First-principles data

Task: estimate the r2SCAN+rVV10 result for Tl2SeS2 (Cmc21).
Answer: energy separation between the two highest valence bands 0.00 eV

Q: What does r2SCAN give for Sc3Co2Zn (P4/mmm)?
A: The modulus of elasticity in shear is 58.6 GPa, the Young's modulus is 145 GPa, the Poisson ratio (ν) is 0.24, the mass density is 5.30 g/cm^3, the hydrostatic bulk modulus is 91.1 GPa and the elastic anisotropy (universal index) is 0.06.

Q: What does r2SCAN give for the AlN (0001)/MoIr3 interface?
A: The interfacial energy is 2.59 J/m^2.

Q: What does r2SCAN+rVV10 give for triclinic Rb3InP2 (P-1)?
A: The energy above the ground-state hull is 5 meV/atom, the crystal binding energy relative to isolated atoms is 2.54 eV atom⁻¹ and the mass density is 3.50 g/cm^3.

Q: What does r2SCAN+rVV10 give for monoclinic Na2Tl3InBr6 (C2/m)?
A: The energy separation between the two highest valence bands is 1.09 eV.

Task: estimate the r2SCAN result for rhombohedral Ba2MgB2O6 (R-3m).
Answer: effective mass of electrons 0.85 m0

Task: estimate the r2SCAN result for Sr2RhAuIn4 (Amm2).
Answer: Rh 4d orbital occupancy per atom 8.6, barycentre of the filled part of the Rh 4d band referenced to the Fermi energy -1.98 eV, Au 5d orbital occupancy per atom 9.6, barycentre of the filled part of the Au 5d band referenced to the Fermi energy -5.09 eV, In 5s orbital occupancy per atom 1.3 and barycentre of the filled part of the In 5s band referenced to the Fermi energy -5.56 eV

Task: estimate the EAM (force field) result for MoPdNi4 (F-43m).
Answer: lowest zone-centre optic mode frequency (negative when imaginary) 61.09 cm^-1

Q: What does HSE06 give for tetragonal Ca3W2N6 (I4/mmm) (-1.2% biaxial strain in the (001) plane)?
A: The density of states N(E) averaged over approximately E_F ± 0.4 eV is 0.056 states/eV per atom, the strain energy is 4.521 meV/atom and the mean in-plane stress σ_∥ (positive = tensile) is -4.519 GPa.

Task: estimate the r2SCAN-L result for Re3Ga (Fm-3m) (on the lattice of Mn3Ga) (remark: doubtful).
Answer: Fermi-surface average of v_F 3.919 10⁵ m/s

Q: What does HSE06 + spin-orbit coupling give for In0.4375Ga0.5625P/AlAs on GaAs(110)?
A: The conduction band lineup (second layer measured from the first layer) is -0.057 eV, the valence band lineup (first layer measured from the second layer) is 0.085 eV, the calculated E_g(first layer) is 1.942 eV and the calculated E_g(second layer) is 1.969 eV.

Task: estimate the r2SCAN+rVV10 result for AgGa3 (P4/mmm).
Answer: ΔH_f 0.1 eV atom⁻¹